Simulation summary

According to r2SCAN+rVV10, La3AlTe6 (Cmc21) has an electron occupation of the 5d subshell per lanthanum atom of 1.8, an electron occupation of the 4f subshell per lanthanum atom of 0.2, a DOS-weighted average of E − E_VBM over occupied La 4f states of -1.04 eV, an electron occupation of the 3p subshell per aluminum atom of 1.8, an electron occupation of the 5s subshell per tellurium atom of 1.7 and a DOS-weighted average of E − E_VBM over occupied Te 5s states of -10.25 eV.
At the r²SCAN level, orthorhombic Cm2WN4 (Fddd, No. 70) shows an occupation number n_6d per Cm atom of 1.4, an ε_6d − E_VBM (Cm, occupied states) of -2.75 eV, an occupation number n_5f per Cm atom of 7.1, an ε_5f − E_VBM (Cm, occupied states) of -1.77 eV, an electron occupation of the 5d subshell per tungsten atom of 3.5 and a DOS-weighted average of E − E_VBM over occupied W 5d states of -3.77 eV.